DFT results

At the r2SCAN level, monoclinic La₅Pd₅Cu₂ in C2/m shows a distance to the convex hull of 41 meV per atom, a cohesive energy per atom of 4.67 eV/atom, a Fermi-level density of states of 0.61 per eV per atom, a γ_band of 17.4 mJ/(mol K²) and a density of 7.97 g/cm3.

At the r2SCAN level, monoclinic BaZn(SeO₃)₂ in P2₁/c shows an isochoric molar heat capacity at 50 K of 60 J/(mol K), an isochoric molar heat capacity at 100 K of 111 J/(mol K), an isochoric molar heat capacity at 200 K of 165 J/(mol K), an isochoric molar heat capacity at 298 K of 195 J/(mol K), an isochoric molar heat capacity at 600 K of 231 J/(mol K) and an isochoric molar heat capacity at 1000 K of 242 J/(mol K).

According to r2SCAN, YbAl3CmO7 in Cmm2 has a distance to the convex hull of 24 meV per atom, a cohesive energy per atom of 6.39 eV/atom, a Fermi-level density of states of 0.27 per eV per atom, a γ_band of 0.76 ×10⁻⁴ k_B/K per atom, a density of 6.64 g/cm3 and a total magnetic moment of 0.00 μB per formula unit.

According to PBEsol+DMFT, tetragonal CoNiAl₂ in P4/mmm (at the lattice parameters of CoNiZn₂) has a Sommerfeld coefficient γ of 10.096 mJ/(mol K²).

According to r2SCAN, NbPdGe in Pnma has a distance to the convex hull of 14 meV per atom, a cohesive energy per atom of 5.32 eV/atom, a Fermi-level density of states of 0.56 per eV per atom, a γ_band of 3.96 mJ/(mol K²) and a density of 9.49 g/cm3.

According to PBEsol+DMFT, rhombohedral LaPd₂Si in R3̄m (at the lattice parameters of LaPd₂Ga) has a Sommerfeld coefficient γ of 6.284 mJ/(mol K²).

At the r2SCAN level, cubic Ti₆PdZn in Pm3̄ shows a distance to the convex hull of 10 meV per atom, a cohesive energy per atom of 4.44 eV/atom, a Fermi-level density of states of 1.00 per eV per atom, a γ_band of 18.80 mJ/(mol K²) and a density of 5.92 g/cm3.

At the r2SCAN level, Li2Au2GaGe in P-6m2 shows a distance to the convex hull of 6 meV per atom, a cohesive energy per atom of 3.22 eV/atom, a Fermi-level density of states of 0.24 per eV per atom, a γ_band of 3.48 mJ/(mol K²), a density of 9.33 g/cm3 and a ΔHf (incl. SOC) of -0.442 eV/atom.

According to r2SCAN, orthorhombic LaAg₂Al₁₀ in Fmmm has a distance to the convex hull of 47 meV per atom, a cohesive energy per atom of 3.65 eV/atom, a Fermi-level density of states of 0.35 per eV per atom, a γ_band of 10.8 mJ/(mol K²) and a density of 4.45 g/cm3.

At the r²SCAN+U level, Mn2O3F in Amm2 shows a distance to the convex hull of 46 meV per atom, a Fermi-level density of states of 0.10 per eV per atom, a γ_band of 1.44 mJ/(mol K²) and a density of 4.89 g/cm3.

According to r2SCAN, orthorhombic Sc₂Pt₅Au in Pbam has a distance to the convex hull of 0.0 meV per atom, a cohesive energy per atom of 6.05 eV/atom, a Fermi-level density of states of 0.41 per eV per atom, a γ_band of 7.68 mJ/(mol K²), a density of 16.33 g/cm3 and a ΔHf (incl. SOC) of -1.040 eV/atom.

According to r2SCAN, BaAu2Ga5 in C2/m has a distance to the convex hull of 51 meV per atom, a cohesive energy per atom of 3.29 eV/atom, a Fermi-level density of states of 0.28 per eV per atom, a γ_band of 5.36 mJ/(mol K²), a density of 8.76 g/cm3 and a ΔHf (incl. SOC) of -0.418 eV/atom.